DFT results

Task: estimate the r2SCAN+D3(BJ) result for Li3Ag (space group Fm-3m).
Answer: volume of the conventional unit cell 257.1 Å³ and number of atoms in the cell 16

Task: estimate the rev-vdW-DF2 result for SnNS3 (space group R-3).
Answer: volume of the conventional unit cell (hexagonal axes, 30 atoms) 596.4 Å³

Q: What does PET-OMat-S (machine-learned potential) give for Sn2Ru4LuLa3 (space group Amm2)?
A: The volume of the conventional unit cell (20 atoms) is 458.6 Å³.

Q: What does HSE06 give for PbCoIrMn (space group F-43m)?
A: The volume of the conventional unit cell (Z = 4) is 255.3 Å³.